Simulation summary

Q: What does DFT (r2SCAN) give for Ir6Ga3Sn2B2 (space group P-62m)?
A: The magnetization M is 0.00 Bohr magnetons per atom.